Simulation summary

YPdAuAg (space group I-4m2) was studied in PBEsol, where its cell volume V equals 145.4 Å³, its number of formula units Z equals 2 and its volume per atom equals 18.17 Å³.
Within rVV10, C14H24N2NiO15P4 (space group C2/c) is found to have a cell volume V of 2254 Å³ and a number of atoms in the cell of 240.
Within PBEsol, PtAu5 (space group P-62m) is found to have a cell volume V (Z = 1) of 99.94 Å³.
Y11Ta5O28 (space group C2/m) was studied in r²SCAN, where its cell volume V (Z = 2) equals 1137 Å³.
Zr2Br3Cl (space group Cm) was studied in r2SCAN+rVV10, where its cell volume V (12 atoms) equals 300.2 Å³ and its volume per atom equals 25.02 Å³.
Within HSE06, Si3CO8 (space group C2) is found to have a cell volume V (Z = 2) of 338.1 Å³.
Within PET-MAD-S 1.6 (machine-learned potential), Sr3AsIBr2 (space group P4/mmm) is found to have a cell volume V of 256.1 Å³, a number of atoms in the cell of 7 and a volume per atom of 36.58 Å³.
AgAlSe2 (space group P3m1) was studied in LDA, where its cell volume V (Z = 1) equals 81.48 Å³ and its volume per atom equals 20.37 Å³.
Within r²SCAN, SbAsN6 (space group R3) is found to have a cell volume V (hexagonal axes) of 282.5 Å³ and a number of atoms in the cell of 24.
Hf2BN (space group Cmcm) was studied in rev-vdW-DF2, where its cell volume V (16 atoms) equals 196.3 Å³.
Within optB86b-vdW, cubic Laves phase MgCu2 is found to have a cell volume V (24 atoms) of 342.7 Å³.
B35 iron germanide was studied in optB88-vdW, where its cell volume V (Z = 3) equals 86.28 Å³.
KCaBr2Cl (space group Cmcm) was studied in r2SCAN+rVV10, where its cell volume V (Z = 4) equals 595.6 Å³.
Within PET-MAD-S 1.6 (machine-learned potential), CaSbBr (space group Fmmm) is found to have a cell volume V (24 atoms) of 697.7 Å³.
Within PET-MAD-S 1.6 (machine-learned potential), W2RuAg (space group P4/mmm) is found to have a cell volume V of 60.72 Å³ and a number of formula units Z of 1.
Within r²SCAN, Y3InO6 (space group R3) is found to have a cell volume V (hexagonal axes) of 423.2 Å³ and a number of atoms in the cell of 30.
Within PET-MAD-S 1.6 (machine-learned potential), Mg3Ga2O6 (space group R3m) is found to have a cell volume V (hexagonal axes, Z = 3) of 364.9 Å³.
chalcopyrite zinc silicon arsenide (space group I-42d) was studied in HSEsol, where its cell volume V (Z = 4) equals 337.4 Å³.
Within r²SCAN, Na2Cu2CrS4 (space group Cm) is found to have a cell volume V (18 atoms) of 324.4 Å³.
zinc-blende InAs (space group F-43m) was studied in r²SCAN, where its cell volume V equals 228.0 Å³ and its number of atoms in the cell equals 8.
Ta2Li (space group P21/m) was studied in CHGNet 0.3.0 (machine-learned potential) (remark: doubtful: it relaxed to a cell whose proportions differ from the given one's by over 8%), where its cell volume V equals 106.1 Å³ and its number of atoms in the cell equals 6.
BaAgSb (space group P63/mmc) was studied in revPBE0, where its cell volume V (6 atoms) equals 195.0 Å³ and its volume per atom equals 32.51 Å³.
Within r²SCAN, SrAs2Sc2O7 (space group R32) is found to have a cell volume V (hexagonal axes, Z = 3) of 645.5 Å³ and a volume per atom of 17.93 Å³.
Ag2CuF4 (space group Cmmm) was studied in r2SCAN+U, where its cell volume V equals 184.9 Å³ and its number of atoms in the cell equals 14.
InRhF6 (space group R-3) was studied in LDA, where its cell volume V (hexagonal axes) equals 286.9 Å³, its number of atoms in the cell equals 24 and its volume per atom equals 11.95 Å³.
Within MACE-MPA-0 (machine-learned potential), In2AlAs3 (space group I-4m2) is found to have a cell volume V of 328.7 Å³, a number of formula units Z of 2 and a volume per atom of 27.40 Å³.
Sc4In3Se (space group Cmmm) was studied in PBEsol, where its cell volume V equals 367.1 Å³ and its number of formula units Z equals 2.
Within r2SCANh, β-MnS (space group F-43m) is found to have a cell volume V of 174.2 Å³ and a number of atoms in the cell of 8.
Sc2Y2AlN5 (space group R3m) was studied in MACE-MPA-0 (machine-learned potential), where its cell volume V (hexagonal axes) equals 365.8 Å³, its number of atoms in the cell equals 30 and its volume per atom equals 12.19 Å³.
Within PBE+D3(BJ), LuCuSSe (space group I41md) is found to have a cell volume V (Z = 4) of 317.4 Å³ and a volume per atom of 19.84 Å³.
Within r²SCAN, potassium cyanate (space group R3m) is found to have a cell volume V (hexagonal axes) of 237.7 Å³ and a number of formula units Z of 3.
Within r2SCAN+rVV10, KTh2O2 (space group I4/mmm) is found to have a cell volume V (10 atoms) of 305.7 Å³ and a volume per atom of 30.57 Å³.